DFT results

TeS in P212121 | r2SCAN+rVV10 | elastic stiffness C44: 7.6 GPa | elastic stiffness C55: 7.3 GPa | elastic stiffness C66: 3.2 GPa
Ag2CdGeSe2Te2 in #42 | AM05 (remark: doubtful: it includes the strain energy of another functional's geometry) | E_form: -0.19 eV per atom
YSe2 in #71 | hybrid DFT (HSE06) | calculated minimum vertical gap between the valence and conduction bands: 1.49 eV
Ga2S3 in #8 | r2SCAN+rVV10 | electron effective mass: 0.38 m_e